Computed values

Ga2Y2Sc3N7 (R3m); GGA-PBEsol; volume of the unit cell (hexagonal axes, 42 atoms): 484.8 Å³; volume per atom: 11.54 Å³
NbW3 (Pm-3m); r²SCAN; volume of the unit cell: 67.14 Å³; number of formula units Z: 1
Pt4Rh3Co2 (C2/m); r²SCAN; volume of the unit cell (18 atoms): 253.8 Å³
Cu2Sc3 (P-3m1); r2SCAN+SOC; volume of the unit cell: 97.53 Å³; number of formula units Z: 1; volume per atom: 19.51 Å³